Formula, Symmetry, Theory, "Unit cell volume (hexagonal axes, Z = 3) [Å³]"
PtAuAg2, R-3m, r²SCAN, 200.2